{"formula": "Ti2V2Ru", "sg": "R-3m", "xc": "MACE-MPA-0 (machine-learned potential)", "unit-cell volume (hexagonal axes, 15 atoms) [Å³]": 220.0}